At the r2SCAN+U level, K3CeV2O8 in P-3m1 shows a mean atomic volume of 17.2 Å3/atom. According to MACE-MPA-0 (machine-learned potential), Fe4Cu5 in I4/mmm has a mean atomic volume of 12.1 Å3/atom. According to r2SCAN+rVV10, C30H28N6NiO4S2 in P-1 has a mean atomic volume of 9.5 Å3/atom. At the DFT-PBEsol level, Mo7Ru in Im-3m shows a mean atomic volume of 15.1 Å3/atom.